DFT results

r²SCAN run on SrIrSi in P4/nmm, (100) surface, 6.1 Å film finished: surface energy = 1.18 J/m2
PBEsol run on Zr₂Ge(101̄0) surface in No. 189, 12.8 Å thick film finished: surface energy = 2.05 J/m2
r²SCAN run on TiS(202̄1) surface in No. 187 finished: surface energy = 1.71 J/m2
PBEsol run on Zn₄CdMgO₆(100) surface in No. 12, 13.0 Å thick film finished: surface energy = 0.94 J/m2
r²SCAN run on MgCd3HgTe5 in Cm, (010) surface, 4.6 Å film finished: surface energy = 0.23 J/m2
PBEsol run on Sc₄YbO₆(001) surface in No. 63 finished: surface energy = 1.23 J/m2
r²SCAN run on ZrMn6Ge6 in P6/mmm, (10-11) surface, ending in 2 Ge over 3 Mn finished: surface energy = 1.45 J/m2
r²SCAN run on Zr5TaSi4 in P4/m, (210) surface finished: surface energy = 2.26 J/m2
r²SCAN+rVV10 run on Nb₁₄S₅(201) surface in No. 62 finished: surface energy = 2.06 J/m2
r²SCAN+rVV10 run on Au₃CuTeSe(011̄2) surface in No. 160 (remark: perhaps lowered by a distortion) finished: surface energy = 0.11 J/m2
r²SCAN run on C15 Fe₂Gd(100) surface, terminated by a half layer of Fe over Gd finished: surface energy = 1.48 J/m2
r²SCAN run on Re₅MoTi₄(001) surface in No. 123 finished: surface energy = 3.32 J/m2
r²SCAN run on AlNb₃(103) surface in No. 123 finished: surface energy = 2.23 J/m2
r²SCAN run on RuMgO₄(001) surface in No. 13, terminated by a half layer of O over a half layer of O, O, MgRu, O, O, O and O finished: surface energy = 1.08 J/m2
r²SCAN+rVV10 run on K4CdO3 in Imm2, (011) surface (remark: may be polar) finished: surface energy = 0.36 J/m2
r²SCAN run on AlCr₈Ta₃(011̄3) surface in No. 156, non-spin-polarized finished: surface energy = 3.24 J/m2
r²SCAN+rVV10 run on AgSn2As3 in Cc, (021) surface finished: surface energy = 0.60 J/m2
r²SCAN run on CrMnFeC in Pna21, (012) surface finished: surface energy = 2.15 J/m2
MEAM (force field) run on Cu₂Pt₃(101̄0) surface in No. 164, 7.0 Å thick film finished: surface energy = 1.88 J/m2
PBEsol run on FeIn2S4 in I-42m, (101) surface, 9.9 Å film finished: surface energy = 0.52 J/m2
r²SCAN+rVV10 run on Mn₈CaS₁₆(0001) surface in No. 164, terminated by 4 S over 4 Mn finished: surface energy = 0.21 J/m2
r²SCAN run on CsCl-type AlY(221) surface (remark: perhaps lowered by a distortion) finished: surface energy = 1.26 J/m2
r²SCAN+rVV10 run on GaLiS₂(110) surface in No. 122 finished: surface energy = 0.69 J/m2
r²SCAN run on CuPt(100) surface in No. 123 finished: surface energy = 1.93 J/m2